{"compound": "CaCl2-type VO2", "space_group": "Pnnm", "method": "PBE", "unit cell volume [Å³]": 59.72, "number of formula units Z": 2}
{"compound": "Cd2Bi2S4IBr", "space_group": "Cm", "method": "PBEsol", "unit cell volume (20 atoms) [Å³]": 504.2}
{"compound": "SrZrCu4Si4", "space_group": "P4mm", "method": "PBE", "volume of the unit cell [Å³]": 160.3, "number of atoms in the cell": 10}
{"compound": "K3PS3", "space_group": "R3m", "method": "AM05", "conventional cell volume (hexagonal axes) [Å³]": 596.0, "number of atoms in the cell": 21, "volume per atom [Å³]": 28.38}
{"compound": "NbV2P", "space_group": "Cmcm", "method": "r2SCAN+rVV10", "unit-cell volume (16 atoms) [Å³]": 222.4}
{"compound": "Ni3Mn2Sb(PO4)6", "space_group": "P1", "method": "r2SCAN+U", "volume of the unit cell (36 atoms) [Å³]": 430.2, "volume per atom [Å³]": 11.95}
{"compound": "CsKH6SnO6", "space_group": "R3", "method": "PBE", "cell volume V (hexagonal axes) [Å³]": 553.2, "number of formula units Z": 3}
{"compound": "LaAl2PBr6", "space_group": "P2/c", "method": "r2SCAN+rVV10", "unit cell volume [Å³]": 1302, "number of atoms in the cell": 40}
{"compound": "MgTiF6", "space_group": "Fm-3m", "method": "PBE", "unit cell volume (Z = 4) [Å³]": 472.0, "volume per atom [Å³]": 14.75}
{"compound": "Rb2KVS4", "space_group": "Pmmn", "method": "r2SCAN+rVV10", "unit cell volume [Å³]": 479.4, "number of atoms in the cell": 16, "volume per atom [Å³]": 29.96}
{"compound": "Ta2AsPO10", "space_group": "C2", "method": "MACE-MPA-0 (machine-learned potential)", "unit-cell volume [Å³]": 394.3, "number of formula units Z": 2, "volume per atom [Å³]": 14.08}
{"compound": "MoFeP2", "space_group": "P-3m1", "method": "PBE", "cell volume V [Å³]": 52.87, "number of formula units Z": 1}
{"compound": "diamond-cubic Ge", "method": "PBEsol", "unit cell volume [Å³]": 182.9, "number of atoms in the cell": 8}
{"compound": "Ni8GeSi3", "space_group": "Pm", "method": "PET-OMAD-S (machine-learned potential)", "volume of the unit cell [Å³]": 130.1, "number of formula units Z": 1, "volume per atom [Å³]": 10.84}
{"compound": "CuMg3SbF5", "space_group": "P21", "method": "r2SCAN+rVV10", "unit-cell volume (Z = 8) [Å³]": 1064}
{"compound": "SiPH6I", "space_group": "Pmn21", "method": "r2SCAN+D4", "unit cell volume [Å³]": 328.3, "number of formula units Z": 2}